DFT results

monoclinic titanium niobium telluride Ti4NbTe8(11-1) slab (space group C2/m) by DFT (r2SCAN) → DFT-r2SCAN adsorption energy of atomic chlorine -1.146 eV
orthorhombic AlZnSbTe (space group Pca21), Al-site Zr (Zr_{Al}) by the study of a defect in HSE06 (with r2SCAN+rVV10's lattice and size correction) → E_C − E_D for Zr (HSE06) 1.01 eV, HSE06 defect acceptor level above the VBM 1.79 eV, HSE06 depth of the defect's deepest level from the nearer band edge 1.01 eV